DFT results

crystal; space group; case; functional; remark; result
orthorhombic ordered Sn0.25Ge0.75O2; No. 71; -; r2SCAN; -; "energy above the hull (EAH) 42 meV atom⁻¹; cohesive energy 4.92 eV/atom; ρ 6.42 g/cc; formation energy per atom including spin-orbit coupling -1.786 eV/atom"
tetragonal GaAu2Ca5; No. 140; -; r2SCAN; -; "plasma energy ħω_p 2.47 eV; RMS Fermi velocity 3.37 ×10⁵ m/s; interconnect figure of merit ρλ 29.0 ×10⁻¹⁶ Ω m²; plasma frequency along the direction where it is lowest 2.39 eV; ħω_p (max) 2.51 eV; ρ0λ along the best axis 27.8 ×10⁻¹⁶ Ω m²"
tetragonal Al2RuZr; No. 123; -; r2SCAN; -; "colour parameter L* 68; CIE a* 2; b* -5; CIELAB chroma 6"
tetragonal SnPt2MgBa; No. 119; -; r2SCAN; -; "mean Bader atomic volume of barium 25.3 Å^3; mean Bader atomic volume of magnesium 6.6 Å^3; mean Bader atomic volume of platinum 31.0 Å^3; mean Bader atomic volume of tin 23.0 Å^3"
tetragonal CuNi2V; No. 123; -; r2SCAN; -; "Re εr at 633 nm wavelength -5.0; Im(ε) at 633 nm 24"
triclinic C5H7N5O6; No. 2; -; r²SCAN+rVV10; -; "electron effective mass mn* (density of states) 2.0 m_e; Nc at 300 K 7e+19 cm⁻³; energy offset of the second conduction band from the first 0.23 eV; hole effective mass mh* 6.7 m_e; DOS effective mass m*_DOS (holes) 6.4 m_e; effective density of states for holes at T = 300 K 4.1e+20 cm⁻³"
YNi4B; P6/mmm; -0.5% biaxial strain in the (0001) plane; PBEsol; -; average volume per atom 11.9 Å³/atom
Pd4Sb; P-1; -; r2SCAN; -; average volume per atom 16.1 Å³/atom
orthorhombic TiBa2OS3; No. 71; at the lattice parameters of Ba2HfOS3; PBEsol+U; without LO-TO splitting; highest phonon wavenumber at q = 0 (without LO–TO splitting) 338 cm-1
orthorhombic SnFe3; No. 59; double counting: fixed, bands: r2scan, kelvin: 600; r²SCAN+DMFT at 600 K with a fixed double counting; -; "magnetic-ion PDOS normalized to the total DOS at the poorer DMFT gap edge (0 when the gap is absent or determined by a wide band) 0.00 %; average long-lived magnetic moment of the Fe atoms from DMFT 1.71 μB"
Rb3V5O14; P31m; at 300 K; r2SCAN; -; median heat-carrier speed in the least thermally conductive direction 1.9 km/s
hexagonal Ga2Pr2I; No. 194; -; HSE06; 4f levels left out; computed VBM–CBM gap 0.00 eV
monoclinic Sn2Li2TlCsS4; No. 8; -; PBEsol; -; lowest zone-center optical phonon frequency (negative if imaginary) 18.09 cm-1
monoclinic CaClI; No. 12; -1.5% axial strain in the [001] direction; GW (G0W0 from HSE06); -; computed VBM–CBM gap 6.81 eV
cubic GaRu2Sb; No. 225; -; r2SCAN; metallic, and in good metals electrons carry most of the heat; "Pugh's ductility index (B/G) 2.83; longitudinal sound velocity vL 5.33 km/s; transverse speed of sound 2.61 km/s; average sound speed v_avg 2.93 km/s; ΘD 353 K; minimal lattice thermal conductivity (k_min) 0.96 W m-1 K-1"
tetragonal Nb5Ge3; No. 140; under 10 GPa; HSE06; -; average volume per atom 15.9 Å³/atom